Simulation summary

Task: estimate the r2SCAN result for ScNbRu2 (P4/mmm).
Answer: volume 16 Å³/atom

Task: estimate the r2SCAN+rVV10 result for C4H10O6Zn (C2/c).
Answer: energy above the ground-state hull 68 meV/atom, energy of cohesion 4.33 eV/atom and calculated density 2.02 g/cm³

Q: What does r2SCAN+U and HSE06 give for the strontium chromium ruthenium oxide Sr4CrRuO8 (Cmmm, #65)?
A: The ν of the strongest IR band is 630 cm⁻¹, the band strength A of the most intense IR absorption is 2891 km/mol, the total IR intensity is 14421 km/mol and the frequency of the highest polar LO mode is 763 cm⁻¹.

Q: What does r2SCAN give for the (100) surface of Ca2PO3N (Pnma) (ending in CaN over half a plane of O, P and Ca)?
A: The specific surface energy is 1.3 J/m2.

Q: What does r2SCAN+rVV10 with HSE06 band edges give for the cubic AlP (110)/orthorhombic Sr3Sn2O7 (100) heterojunction?
A: The valence band offset E_v(film) − E_v(substrate) is 2.32 eV and the conduction band offset E_c(film) − E_c(substrate) is 0.450 eV.

Task: estimate the HSE06 result for mobile holes (h⁺) in terbium triformate (Tb(HCO2)3) (R3m, #160).
Answer: thermopower S with 1e+18 carriers/cm³ at 300 K 792 uV/K, thermopower S with 1e+19 carriers/cm³ at 300 K 593 uV/K, thermopower S with 1e+20 carriers/cm³ at 300 K 395 uV/K and thermopower S with 1e+21 carriers/cm³ at 300 K 194 uV/K

Task: estimate the PBEsol result for MgZnSeTe (R3m, #160).
Answer: ε(0) 9

Task: estimate the sX-LDA result for AlIn2Se3 (P1) (+3.6% uniaxial strain along [010], other dimensions held).
Answer: calculated min. direct gap 1.143 eV

Task: estimate the r2SCAN result for intermetallic MgTiIrIn (F-43m, #216).
Answer: frequency of the lowest Γ-point optical mode (negative values denote imaginary frequencies) 140.6 cm⁻¹

Task: estimate the PBEsol result for the lead hafnium titanium oxide Pb2HfTiO6 (Imm2, #44).
Answer: frequency of the lowest Γ-point optical mode (negative values denote imaginary frequencies) 25.44 cm⁻¹, mean high-frequency relative permittivity 6.710 and directionally averaged long-wavelength refractive index 2.590

Task: estimate the r2SCAN+rVV10 result for C8H10BrNO (P-1, #2).
Answer: incompressibility 17 GPa

Task: estimate the r2SCAN result for Ca3(BH4)3(BO3) (Cmc21).
Answer: energy separation ΔE to the next valence band 0.00 eV

Q: What does r2SCAN+rVV10 give for the strontium rhodium antimonide SrRhSb (P21/c, #14)?
A: The free-carrier plasma energy without interband screening is 2.00 eV, the lowest of the three principal unscreened plasma energies is 1.57 eV, the first (lowest) plasmon energy is 12.39 eV, the α_s (opaque sample) is 50 %, the visible light transmittance of a 10 nm film is 33 % and the width of the hyperbolic frequency range is 0.00 eV.

Task: estimate the r2SCAN+rVV10 result for lanthanum ditelluride (LaTe2) (Pma2, #28).
Answer: average QTAIM atomic volume of La 22.7 Å3 and average QTAIM atomic volume of Te 36.7 Å3

Q: What does PBEsol give for intermetallic MoCoPt2 (Cmcm, #63)?
A: The ΔH_mix relative to MoCo3 (P63/mmc) and MoPt3 (P63/mmc) is 2.128 meV/atom, the Poisson's ratio ν_H in the Hill approximation is 0.335, the aggregate compressional wave velocity V_P is 5.116 km/s, the isotropic aggregate V_S is 2.551 km/s and the Debye temperature (elastic) is 355.3 K.

Task: estimate the r2SCAN+rVV10 result for the magnesium cadmium telluride MgCdTe2 (Cm, #8).
Answer: calculated smallest direct gap 2.05 eV and calculated energy gap including spin-orbit interaction 1.80 eV

Q: What does r2SCAN give for intermetallic RhIrAl2 (P4/mmm, #123)?
A: The EFG tensor eigenvalue V_zz for Rh is -1.67 ×10²¹ V/m², the EFG asymmetry parameter η at the Rh site is 0.00, the EFG tensor eigenvalue V_zz for Al is 0.38 ×10²¹ V/m², the EFG asymmetry parameter η at the Al site is 0.87, the unsigned quadrupole coupling constant (QCC) of Al is 1.36 MHz and the highest-frequency Al NQR line is 0.367 MHz.

Q: What does r2SCAN give for intermetallic Ta2NbMo (F-43m, #216)?
A: The Ta 5d partial density of states at the Fermi level per eV per Ta atom is 0.97, the Nb 4d partial density of states at the Fermi level per eV per Nb atom is 0.81 and the Mo 4d partial density of states at the Fermi level per eV per Mo atom is 0.77.

Task: estimate the HSE06 with spin–orbit coupling result for mobile holes (h⁺) in zirconium nickel silicide ZrNiSi (Pnma, #62).
Answer: thermopower S with 1e+18 carriers/cm³ at 300 K -25 uV/K, thermopower S with 1e+19 carriers/cm³ at 300 K -25 uV/K, thermopower S with 1e+20 carriers/cm³ at 300 K -22 uV/K and thermopower S with 1e+21 carriers/cm³ at 300 K 34 uV/K

Q: What does derived from r2SCAN and from the RPA on the volume (on r2SCAN's orbitals) give for Cs5AgO2Te (P4/mmm)?
A: The relative contraction on going to the RPA is 1.9 %.

Task: estimate the r2SCAN result for Zr8C4ON3 (R-3m, #166).
Answer: interband ε_2 at 0.5 eV 56, interband ε_2 at 0.75 eV 19, interband ε_2 at 1 eV 10, interband ε_2 at 1.25 eV 16, interband ε_2 at 1.5 eV 7.8 and interband ε_2 at 2 eV 3.8

Q: What does r2SCAN give for intermetallic Ni2AuCu3 (P4/mmm, #123)?
A: The frequency of the lowest Γ-point optical mode (negative values denote imaginary frequencies) is 95.90 cm⁻¹.

Q: What does r2SCAN give for the gadolinium yttrium oxide GdYO4 (Cm, #8)?
A: The max. atomic spin moment m_s is 6.748 μB.

Task: estimate the r2SCAN+rVV10 result for Ta2PtSe2S4 (C2/m, #12) (remark: metallic, and in good metals electrons carry most of the heat).
Answer: B/G 1.81, longitudinal wave speed c_L 3.23 km/s, transverse wave speed c_T 1.82 km/s, average sound velocity 2.03 km/s, T_Debye 221 K and glass limit of κ_lat 0.51 W/m·K

Q: What does PBEsol+DMFT give for NbVAu2 (P4/mmm) (-0.75% biaxial strain in the (110) plane)?
A: The largest persistent d-electron local moment in the paramagnet is 0.898 μB, the maximum instantaneous local moment of a d shell is 2.121 μB and the quasiparticle mass enhancement is 1.586.

Q: What does r2SCAN give for strontium metaborate (SrB2O4) (Pbcn, #60)?
A: The electron mass parallel to the c-axis is 0.39 m_e, the electron mass parallel to the b-axis is 0.60 m_e and the m_e* along a is 0.67 m_e.

Q: What does r2SCAN with spin–orbit coupling give for SrSi6N8 (Imm2, #44)?
A: The valence-band spin-splitting energy is 0.00 meV and the SOC-induced conduction-band spin splitting is 0.00 meV.

Task: estimate the WC result for the lanthanum platinum silicide LaPtSi2 (Cmcm, #63).
Answer: density of states within about 0.2 eV of the Fermi energy 0.361 states/eV per atom

Q: What does HSE06 (on a learned potential's structures, which DFT didn't relax again where its forces were small, with any size correction from that potential's own relaxations, and in HSE06's lattice) give for Nd3YAl4O12 (R-3c) (ion: O, by: vacancy, directions: 3) (remark: here with no correction for the supercell's size)?
A: The E_m(V_O) for 3D percolation (HSE06) is 0.50 eV.

Task: estimate the PBEsol result for Cd4Hg4TeS7 (P1, #1).
Answer: ΔH_mix relative to CdHgS2 (I-42d) and CdHgTe2 (I-42d) 13.83 meV/atom

Task: estimate the r2SCAN result for the yttrium platinum silicide Y2Pt12Si7 (P-3, #147).
Answer: interband ε_2 at 0.5 eV 74, interband ε_2 at 0.75 eV 54, interband ε_2 at 1 eV 40, interband ε_2 at 1.25 eV 34, interband ε_2 at 1.5 eV 24 and interband ε_2 at 2 eV 17

Task: estimate the r2SCAN+rVV10 result for C25H32F6NO2PRu (P1, #1).
Answer: energy above the ground-state hull 112 meV/atom, energy of cohesion 4.76 eV/atom and calculated density 1.74 g/cm³